{"compound": "FeN2", "space_group": "Pnnm", "method": "PBEsol+DMFT", "Sommerfeld coefficient γ [mJ/(mol K²)]": 19.587}
{"compound": "NbSi", "space_group": "Cmcm", "system": "temperature: 300", "method": "self-consistent phonons (a learned potential corrected by r2SCAN, on DFT's structure as the potential relaxed it when warm)", "SCPH vibrational entropy S_vib at room temperature (r2SCAN-corrected potential) [J/(mol K)]": 48.2, "lowest temperature of dynamical stability from SCPH with an r2SCAN-corrected MLIP [K]": 0.0, "anharmonicity score at room temperature for classical nuclei from SCPH with an r²SCAN-corrected ML potential": 0.33}